First-principles data

Formula & Symmetry & Case & Functional & Remark & Result & observed \\
\hline
monticellite (CaMgSiO$_4$) & Pnma & - & B3LYP & - & bulk modulus 104 GPa & bulk modulus 113 GPa (monticellite, single crystal, pressure derivative assumed 4, static compression XRD) \\
V$_9$InSn$_2$ (11$\bar{2}$2) surface & P$\bar{3}$c1 & - & DFT (PBEsol) & - & work function 4.11 eV & - \\
Sr$_2$TiIrO$_6$ & C2/m & - & MACE-MPA-0 (machine-learned potential) & - & shear modulus (Hill average) 42.46 GPa; Young's modulus (Hill average) 116.7 GPa; Poisson's ratio (Hill average) 0.374; longitudinal speed of sound in a polycrystal 5.578 km/s; transverse speed of sound in a polycrystal 2.502 km/s; elastic Debye temperature 361.9 K & - \\
benitoite-type KMgP$_3$O$_9$ & - & p-type carriers & r2SCAN+SOC & - & Seebeck coefficient at 600 K (doping 1e+18 per cm³) 764 μV/K; Seebeck coefficient at 600 K (doping 1e+19 per cm³) 565 μV/K; Seebeck coefficient at 600 K (doping 1e+20 per cm³) 367 μV/K; Seebeck coefficient at 600 K (doping 1e+21 per cm³) 169 μV/K & - \\
MgZn$_3$Te$_4$ & I$\bar{4}$2m & - & r2SCAN+SOC & - & undoped Seebeck coefficient with scattering by density of states (900 K) -960 μV/K & - \\
LaMn6As4 & P-6m2 & - & r2SCAN meta-GGA & - & plasma frequency 1.84 eV; rms Fermi velocity 2.46 ×10⁵ m/s; resistivity times mean free path 37.6 ×10⁻¹⁶ Ω m²; lowest plasma frequency 1.47 eV; highest plasma frequency 2.42 eV; resistivity times mean free path along best axis 22.5 ×10⁻¹⁶ Ω m² & - \\
Ag$_3$BiF$_6$ & P2$_1$/c & - & r2SCAN meta-GGA & - & bulk modulus 46 GPa & - \\
Ge$_2$P$_2$S$_6$ & Pc & - & r2SCAN+rVV10 and r2SCAN & - & mean longitudinal polar phonon 25 meV & - \\
WNi$_6$Ga (001) surface & P4/mmm & NiGa termination above 2 Ni & r2SCAN meta-GGA & - & work function 4.66 eV & - \\
Ti$_2$NiPd$_5$ & I4/mmm & - & r2SCAN meta-GGA & - & density 9.965 g/cm³; mean distance to the nearest neighbour 2.720 Å; lattice constant a 5.466 Å; lattice constant c 7.659 Å; mean distance from Pd to its 12 nearest neighbours 2.725 Å; mean distance from Ni to its 12 nearest neighbours 2.725 Å & - \\
MgCu2SiS4 & I-42m & +1.5% biaxial strain in the (001) plane & r2SCAN meta-GGA & - & energy relative to the unstrained cell 2.527 meV/atom; mean in-plane stress, positive in tension 1.439 GPa & - \\
La3CuO6 & P2/m & - & r2SCAN+U & - & density 6.43 g/cm³; energy above competing phases 8 meV/atom & - \\
Cu$_3$Te$_2$ & P2$_1$/m & - & r2SCAN meta-GGA & - & reflectance (450 nm) 37 %; reflectance (550 nm) 31 %; reflectance (633 nm) 24 %; reflectance (650 nm) 23 % & - \\
Ti6PdSn & Pm-3 & - & DFT (PBEsol) & without LO-TO splitting & top optical phonon 316 cm⁻¹ & - \\
In2SiGeO7 & P21 & - & r2SCAN meta-GGA & doubtful: the cell and its end members may not have kept one structure & energy of mixing from In2Si2O7 and In2Ge2O7 in the P21/c structure 5.462 meV/atom & - \\
HfInSe2 & R3m & - & DFT (PBEsol) & - & density of states within about 0.4 eV of the Fermi level 0.403 states/eV per atom & - \\